| crystal | symmetry | method | remark | result |
|---|---|---|---|---|
| TiTeSe | P3m1 | r2SCAN+D4 | - | conventional cell volume 75.39 Å³; number of formula units Z 1; volume per atom 25.13 Å³ |
| Pd3B2 | Pmn21 | r2SCAN | - | conventional cell volume (Z = 16) 993.6 Å³; volume per atom 12.42 Å³ |
| GaInO₂ | P6₃/mmc | PBE | - | conventional cell volume 106.3 Å³; number of formula units Z 2 |
| La2MgNiO6 | C2/m | r2SCAN+U | - | conventional cell volume (20 atoms) 228.0 Å³ |
| W₄ZrC₅ | P6̄m2 | PBEsol | - | conventional cell volume 107.7 Å³; number of atoms in the cell 10 |
| ScLiCs₂Cl₆ | Fm3̄m | optPBE-vdW | - | conventional cell volume (Z = 4) 1101 Å³ |
| SiO₂ | C2/c | PBEsol | - | conventional cell volume (24 atoms) 365.1 Å³ |
| beta-InSe | P6₃/mmc | HSE06+D3 | - | conventional cell volume (Z = 4) 226.3 Å³ |
| AlIrHfBa | F4̄3m | SCAN | - | conventional cell volume (Z = 4) 318.1 Å³ |
| antifluorite Na₂O | - | r2SCAN | - | conventional cell volume 168.6 Å³; number of atoms in the cell 12 |
| W₄TaGeSi₉ | I4mm | PET-OMAD-S (machine-learned potential) | - | conventional cell volume 411.7 Å³; number of formula units Z 2; volume per atom 13.72 Å³ |
| NbFeLi₂O₆ | R3 | PBE | - | conventional cell volume (hexagonal axes, 30 atoms) 297.3 Å³ |
| Sr₅O₄Te | Cmcm | r2SCAN | - | conventional cell volume 874.8 Å³; number of formula units Z 4 |
| InPd | P2₁3 | PBEsol | - | conventional cell volume 140.0 Å³; number of formula units Z 4 |
| B31 NiSi | - | r2SCAN+D4 | - | conventional cell volume 94.16 Å³; number of atoms in the cell 8; volume per atom 11.77 Å³ |
| Tl₂Al₂SSe₃ | P3m1 | r2SCAN | - | conventional cell volume (8 atoms) 184.7 Å³ |
| HfZrO₄ | P4̄m2 | PET-OMAD-S (machine-learned potential) | - | conventional cell volume 65.87 Å³; number of formula units Z 1 |
| NbEuO₄ | I4₁/a | r2SCAN | - | conventional cell volume (Z = 4) 308.9 Å³ |
| Cu₂BeSiS₄ | Aem2 | r2SCAN+D3(BJ) | - | conventional cell volume (32 atoms) 523.1 Å³ |
| BiNiCuAg | F4̄3m | PBE | - | conventional cell volume (16 atoms) 277.6 Å³; volume per atom 17.35 Å³ |
| Al₄CuPt | P4/mmm | r2SCAN | - | conventional cell volume (6 atoms) 98.94 Å³ |
| Sc5Bi4S | I4/mmm | PBEsol | - | conventional cell volume (20 atoms) 489.0 Å³ |
| TiAg₄S₄ | I4̄2m | LDA | doubtful: it relaxed to a cell whose proportions differ from the given one's by over 8% | conventional cell volume (Z = 2) 340.5 Å³ |
| SnPbZn₁₂Nd₄Ge₄ | Pm | r2SCAN | - | conventional cell volume (22 atoms) 431.9 Å³ |
| NaBrF₂ | P6₃/mmc | PBEsol | - | conventional cell volume 146.3 Å³; number of formula units Z 2; volume per atom 18.29 Å³ |
| TaCo₂Ge | I4/mmm | r2SCAN | - | conventional cell volume 206.7 Å³; number of atoms in the cell 16; volume per atom 12.92 Å³ |
| Pd₃Sc₂Mg | P4/mmm | r2SCAN+rVV10 | - | conventional cell volume (Z = 1) 102.0 Å³ |
| AlSb | Cmcm | PBEsol | - | conventional cell volume (8 atoms) 183.5 Å³ |
| Ga₃AlCd₂Se₈ | C2 | PET-OMat-S+D3(BJ) (machine-learned potential) | - | conventional cell volume 713.8 Å³; number of atoms in the cell 28 |
| Sr2SiSe4 | P21 | r2SCAN+rVV10 | - | conventional cell volume (Z = 2) 387.4 Å³ |
| Al₅P₄As | R3̄m | r2SCAN | - | conventional cell volume (hexagonal axes) 494.9 Å³; number of formula units Z 3; volume per atom 16.50 Å³ |
| MnCd₄Se₅ | R3m | revPBE | - | conventional cell volume (hexagonal axes, 30 atoms) 901.1 Å³ |